[r2SCAN] InRh2La2 (110) surface (#127), top layer La, then 2 In and, on the other side, top layer Rh, then La2Rh2: mean surface energy = 1.04 J/m², mean tensile surface stress averaged over directions = 0.6 N/m
[r2SCAN] TlC4O2F2 (#2): bulk over shear modulus = 2.78, longitudinal sound speed = 2.65 km/s, transverse sound speed = 1.31 km/s, mean sound speed = 1.47 km/s, Debye temperature = 184 K, minimum lattice thermal conductivity = 0.52 W/(m K)
[vdW-DF2] InBiSe3 (#160): formation energy = -0.45 eV/atom
[r2SCAN+rVV10] C15H9NO3 (#4): electron mass (along b) = 0.91 m_e, electron mass (at 4° from [10−1]) = 4.4 m_e, electron mass (at 26° from [101]) = 22 m_e
[r2SCAN+rVV10] DyH2I (R-3m): nearest neighbours (Dy–H) = 2.21 Å, nearest neighbours (Dy–I) = 3.09 Å
[r2SCAN+rVV10] Tb(10-10) [P6_3/mmc] on a SiO2(110) [I-42d] substrate: shortest distance across = 2.20 Å
[r2SCAN+rVV10] Np2YK3S6 (#12): electron density of states mass = 0.72 m_e, effective density of conduction states at 300 K = 1.5e+19 per cm³, distance to the next conduction band of its spin = 0.49 eV, distance to the conduction bottom of the other spin = 0.36 eV, hole mass = 1.4 m_e, hole density of states mass = 1.6 m_e
[HSE06 + spin-orbit coupling] Al2SbAs (P-4m2): undoped Seebeck coefficient with scattering by density of states (600 K) = -734 μV/K, undoped Seebeck coefficient with scattering by density of states (900 K) = -526 μV/K